According to HISS, Ga2CuMg6 in P-62m has a cell volume (9 atoms) of 173.5 Å³.

According to r2SCAN meta-GGA, Tm4Na5Si4O16F in I-4 has a unit cell volume of 696.0 Å³ and a number of atoms in the cell of 60.